SrCaCu2P2 (space group P-3m1), neutral Cu vacancy, 24-atom cell; r2SCAN+rVV10; density of electronic states g(E) within roughly 0.4 eV on either side of the Fermi level 0.163 states/eV per atom
Zn3Se2S (space group Cc), Al on Zn's site, site 4a at 0.0 0.24 0.51, in the growth that favours it most; r2SCAN with HSE06 band edges; defect formation energy ΔHD,q (q = +1, EF = EV) -1.47 eV; defect formation energy ΔHD,q (q = 0, EF = EV) 1.17 eV
Ba1 Na2 O5 Os1 (space group Immm, #71); r2SCAN; closest Os–O contact distance 1.90 Å; closest Na–O contact distance 2.34 Å; closest Ba–O contact distance 2.82 Å
Al3 Au4 In1 Y2 (space group P-4m2, #115); r2SCAN; unscreened free-electron (Drude) plasma energy 5.58 eV; smallest eigenvalue of the unscreened plasma frequency tensor 5.16 eV; energy of the lowest plasmon mode 11.40 eV; plasmonic quality factor −ε1/ε2 at 633 nm 0.50; solar absorptance of an opaque sample 38 %; T_vis of a 10 nm film 38 %
Al1 Ga2 (space group C2/m, #12); r2SCAN; compression modulus 71 GPa
B1 Rb1 S2 (space group R-3c, #167); r2SCAN and r2SCAN+rVV10; static k value 5.7
Cr3 Fe1 Mo2 (space group R-3m, #166), uniaxial strain ε = +1.5% along [11-20]; PET-OMat-S (machine-learned potential); lowest Γ-point phonon frequency excluding acoustic modes (imaginary reported as negative) 125.6 1/cm
BaSrTi2O6 (110) [perovskite (100)]/AlGaAs2 (001) [zincblende (100)] interface; r2SCAN+rVV10; minimum atom–atom distance between film and substrate 1.87 Å
Fe2 Ge2 Np1 (space group C2/m, #12); r2SCAN; ρλ figure of merit along the worst transport axis 37.7 ×10⁻¹⁶ Ω m²
F6 Mg1 Te1 (space group R-3, #148); r2SCAN; first-order pressure coefficient of the electronic gap 22.9 meV/GPa; calculated band gap volume deformation potential -0.31 eV; calculated hydrostatic deformation potential of the lowest direct gap (dE/d ln V) -0.27 eV; B 13.5 GPa
Be1 Cd2 Mg1 Se4 (space group P-42m, #111); AM05; mean atomic volume 24.7 Å3/atom
HfPt5Si (space group P4/mmm), (111) surface; r2SCAN; surface energy σ 2.05 J m-2
Ca1 Mg2 Se3 (space group Immm, #71); HSE06; calculated bandgap 3.12 eV
Ba2 O3 Sr1 (space group Immm, #71); r2SCAN; E_f -2.81 eV per atom
Ag (110)/Sr2NI (10-14) interface; r2SCAN+rVV10; minimum atom–atom distance between film and substrate 2.33 Å; interface dipole potential step ΔV 1.61 eV
Mg3 Tb1 (space group Fm-3m, #225); r2SCAN (remark: metallic, and in good metals electrons carry most of the heat); B/G 1.43; speed of sound (longitudinal) 4.58 km s⁻¹; transverse acoustic velocity 2.75 km s⁻¹; average sound velocity 3.05 km s⁻¹; Debye temperature TD 313 K; glass limit of κ_lat 0.67 W/(m K)
Ge1 P3 (space group R-3m, #166); r2SCAN; critical temperature Tc (Coulomb pseudopotential μ* = 0.10) 0.58 K; critical temperature Tc (Coulomb pseudopotential μ* = 0.16) 0.00 K
In1 Rh3 Zn2 (space group P4/mmm, #123); PET-OMat-S (machine-learned potential); Hill-averaged shear modulus GH 69.82 GPa; VRH Young's modulus 182.6 GPa; C11 222.6 GPa; C12 123.9 GPa; C13 123.9 GPa; C33 237.0 GPa
Ca(HSeO3)2·H2O (space group P-1, #2); r2SCAN; band center of the strongest IR absorption 2449 1/cm; intensity of the strongest infrared line 3884 km/mol; ΣI_IR 13918 km/mol; highest polar LO phonon frequency 3493 1/cm
Sc2Ru5SnB2 (space group P4/mbm); r2SCAN; Im ε_inter at ħω = 3 eV 19; Im ε_inter at ħω = 5 eV 11
Li4 O6 Rh1 Si1 (space group C2, #5); r2SCAN; Rh-site Vzz -17.6 ×10²¹ V/m²; Rh quadrupolar asymmetry parameter ηQ 0.33; Si-site Vzz 0.62 ×10²¹ V/m²; Si quadrupolar asymmetry parameter ηQ 0.24
Li2CeUS4 (space group P2/m); r2SCAN; DOS at the Fermi level (SOC included) 0.11 per eV per atom
NaScBr3 (space group P-1); r2SCAN+rVV10; effective mass of electrons at an angle of 17° to [110] 6.4 m₀; effective mass of electrons at an angle of 17° to the crystallographic c axis 26 m₀; electron effective mass at 25° from the normal to the bc plane 38 m₀
Cd1 Hg1 S1 Te1 (space group R3m, #160); HSE06 + spin-orbit coupling; 900 K thermoelectric power (TEP) without doping -26 μV K⁻¹